DFT results

Task: estimate the r2SCAN result for hexagonal lanthanum trihydroxide.
Answer: m*<sub>DOS</sub> (electrons) 0.63 mₑ, conduction band effective density of states N<sub>c</sub> at room temperature 1.3e+19 per cm³, gap to the next-higher conduction band 1.14 eV, hole effective mass m<sub>p</sub>* 1.3 mₑ, m<sub>h</sub>* (DOS) 1.4 mₑ and effective density of states in the valence band at room temperature 4.3e+19 per cm³

Task: estimate the r2SCAN with HSE06 band edges result for Cl incorporated on the O sublattice in rhombohedral La<sub>3</sub>YO<sub>6</sub> (lanthanum yttrium oxide) in #148 (18f site at (0.03, 0.21, 0.41), most favorable growth conditions for the defect).
Answer: formation energy (charge +1, Fermi level at VBM) -2.96 eV, formation energy (charge 0, Fermi level at VBM) 1.81 eV and formation energy (charge -1, Fermi level at VBM) 7.46 eV

Task: estimate the r2SCAN result for orthorhombic MnCo<sub>2</sub>B<sub>4</sub> (manganese cobalt boride) in #71.
Answer: largest atom-resolved magnetic moment 2.43 Bohr magnetons, volume magnetization μ<sub>0M</sub> 0.00 T, Fermi-level spin polarization magnitude 0.00 % and magnetic energy difference ΔE = E<sub>other</sub> − E<sub>FM</sub> (lowest-energy other order) -84 meV per magnetic atom

Task: estimate the r2SCAN+rVV10 result for monoclinic Na<sub>3</sub>LaPa<sub>2</sub>Te<sub>6</sub> (sodium lanthanum protactinium telluride) in #12.
Answer: net spin moment 0.0 μ_B/atom

Q: What does r2SCAN+U give for trigonal MnPdTeO<sub>6</sub> in #163?
A: The Te–O nearest-neighbor distance is 1.94 Å, the Pd–O nearest-neighbor distance is 2.00 Å and the Mn–O nearest-neighbor distance is 2.20 Å.

Task: estimate the r2SCAN result for orthorhombic Ca-Mg-Au-Ga compound CaMgAuGa in #38.
Answer: Mg–Au nearest-neighbor distance 2.68 Å, Au–Ga nearest-neighbor distance 2.73 Å and Ca–Au nearest-neighbor distance 2.91 Å

Q: What does r2SCAN give for the 119Sn Mössbauer spectrum of BaNiSn in P21/c?
A: The tin isomer shift referenced to SnO<sub>2</sub> or CaSnO<sub>3</sub> is 1.90 mm/s, the quadrupole splitting ΔE<sub>Q</sub> of Sn is -1.52 mm/s, the tin electric field gradient (V<sub>zz</sub>) is 16.1 ×10²¹ V/m² and the asymmetry parameter of the electric field gradient at Sn is 0.95.

Q: What does PBEsol+D3 give for Ca2Mg2AsSe2Cl in Imm2?
A: The maximum zone-centre vibrational frequency of the computational cell is 278.8 cm^-1 and the energy of mixing ΔE<sub>mix</sub> (reference states: Ca<sub>4</sub>AsSe<sub>2</sub>Cl and Mg<sub>4</sub>AsSe<sub>2</sub>Cl, both in space group I4/mmm) is 26.98 meV/atom.